Computed values

r2SCAN+rVV10 gives a (100) slab of FeC6H2O4N2·2H2O (space group P-1) (outermost layer H (out of H2O), subsurface HO (out of H2O) and O, from the bulk band edges) a surface ionization energy of 4.26 eV.
r²SCAN predicts that Zr3Rh2AuZn3 (space group P-62m) has an elastic constant (C11) of 219 GPa, an elastic constant (C12) of 113 GPa, an elastic constant (C13) of 127 GPa, an elastic constant (C33) of 161 GPa and an elastic constant (C44) of 64.3 GPa.
r2SCAN+rVV10 predicts that HgCdTeS (space group R3m) has a volume of 29.7 Å³/atom.
r²SCAN predicts that Zr5Sn3O (space group P63/mcm) (ISPIN = 1) has a density of 7.74 g/cm³, a cohesive energy of 5.71 eV/atom and a states at Fermi level of 0.555 per eV per atom.
r2SCAN+rVV10 with HSE06 band edges gives a Te_{Sb} center in ordered Sb2Se1.5S1.5 (space group Pmc21) (Wyckoff position 2b at (0.5, 0.21, 0.62), most favourable chemical potential limit for the defect) a formation energy with Fermi level in mid gap of 0.24 eV.
r2SCAN+rVV10 predicts that Cs2SnS3 (space group C2/m) has a field gradient Vzz (Sn) of -14.6 ×10²¹ V/m² and a field gradient's asymmetry (Sn) of 0.89.
HSE predicts that NiFeS2 (space group P-4m2) has a magnetic moment of 0.25 μB/atom.
r²SCAN gives ErFe4Ge2 (space group Pnnm) an elastic constant (C44) of 53.2 GPa, an elastic constant (C55) of 105 GPa and an elastic constant (C66) of 78.4 GPa.
r²SCAN gives Y3AsP2 (space group P-3m1) a permittivity at 633 nm (ε1) of 7.9 and a permittivity at 633 nm (ε2) of 9.9.
r2SCAN + SOC gives YTiSbO6 (space group P-31c) a r2SCAN gap with the coupling of 3.50 eV.
r²SCAN gives a V_{Si}^× center in LaRu2Si2 (space group I4/mmm) (at the Si-rich extreme) a unrelaxed formation energy of 4.89 eV and a change of net moment of 0.0 μB.
HSE predicts that Sr4Sb2O9 (space group P21/c) has a calculated least direct gap of 3.31 eV.
r2SCAN+rVV10 gives Sc2PBr2 (space group P-3m1) a calculated band gap of 0.00 eV.
r2SCAN+rVV10 gives La6RhSe3S2 (space group C2/m) an elastic constant (C44) of 65.2 GPa, an elastic constant (C55) of 28.1 GPa, an elastic constant (C66) of 28.9 GPa, an elastic constant (C15) of 7.9 GPa, an elastic constant (C25) of -7.4 GPa and an elastic constant (C35) of -5.7 GPa.
r²SCAN gives Ce2ZrS5 (space group Pnma) an electron mass (along b) of 0.81 m_e, an electron mass (along c) of 1.5 m_e and an electron mass (along a) of 2.1 m_e.
r²SCAN gives NaZnAl (space group Pnma) a formation energy of -0.02 eV/atom.
r²SCAN predicts that Ba2PdPt4As3 (space group P-4m2) has a mean Bader basin volume (Ba) of 23.3 Å³, a mean Bader basin volume (Pd) of 18.2 Å³, a mean Bader basin volume (Pt) of 22.3 Å³ and a mean Bader basin volume (As) of 18.4 Å³.
r²SCAN gives Cd2Zn3S3Se2 (space group Imm2) a formation energy of -0.86 eV/atom.
r²SCAN gives a neutral O vacancy in Gd2Sn2O7 (space group Fd-3m) (site 48f at 0.41 0.12 0.12, O-rich) a unrelaxed formation energy of 5.24 eV and a change of net moment of 0.0 μB.
r2SCAN+rVV10 gives a (0001) slab of h-gallium telluride (outermost layer Te, subsurface Ga) an outer atoms move out from slab middle (Te) of 0.00 Å.
r²SCAN predicts that Ba2YAuO6 (space group Fm-3m) has a lowest optical phonon at the zone centre (negative if imaginary) of 61.25 cm⁻¹, a mean lattice thermal conductivity at 300 K of 6.068 W/(m K) and a mean lattice thermal conductivity at 300 K with a single isotope of each element of 6.091 W/(m K).
r²SCAN predicts that a neutral Au vacancy in PtAu (space group P-3m1) (Au-rich) has a unrelaxed formation energy of 0.69 eV and a change of net moment of 0.0 μB.
DFT-LDA gives a Ru_{Si} center in hexagonal tungsten disilicide (space group P6222) (16.7% Ru substitution) a calculated gap between filled and empty levels of 0.000 eV.
r²SCAN predicts that MgSb2O6 (space group P42/mnm) has a highest phonon frequency of 801 cm-1, a mean phonon frequency of 416 cm-1, a Debye temperature of the mean phonon frequency of 798 K, a widest phonon gap of 30 cm-1, a zero point energy of 77.4 meV/atom and an isochoric specific heat at 298 K of 0.438 J/(g K).
r²SCAN gives FeSiB (space group Cmcm) a shear modulus of 89 GPa and a Young's modulus of 225 GPa.
r²SCAN predicts that LaYO2 (space group P4mm) has a magnetic moment of 0.00 μB/atom.
PBEsol+U predicts that a (001) slab of chromium(II) bromide (space group P42/mnm) (film thickness 3.7 Å) has a magnetic moment of 1.33 μB/atom.
r²SCAN predicts that Yb2AmNbO6 (space group Pc) has a magnetisation of 0.52 T and a spin polarisation at Fermi level of 100 %.
r²SCAN predicts that glassy Ge-Zr-Hf-O (cation ratio Ge:Zr:Hf = 40:40:20) (remark: a learned potential made the glass) has a static dielectric constant of 15.353.
r²SCAN gives Mn2SnGe (space group I4mm) (+1% biaxial strain in the (001) plane) a strain normal to the (001) plane of -0.705 %.
r2SCAN+rVV10 predicts that glassy silicon zinc aluminum oxide (Zn/(Si+Zn+Al) = 0.24, Al/(Si+Zn+Al) = 0.06) (remark: a learned potential made the glass) has a harmonic heat capacity (100 K) of 0.264 J/(g K), a harmonic heat capacity (150 K) of 0.394 J/(g K), a harmonic heat capacity (200 K) of 0.501 J/(g K), a harmonic heat capacity (250 K) of 0.589 J/(g K), a harmonic heat capacity (300 K) of 0.662 J/(g K) and a harmonic heat capacity (400 K) of 0.772 J/(g K).
r²SCAN gives La2Ru2Sn2N (space group C2/m) a reflectance (450 nm) of 48 %, a reflectance (550 nm) of 47 %, a reflectance (633 nm) of 46 % and a reflectance (650 nm) of 46 %.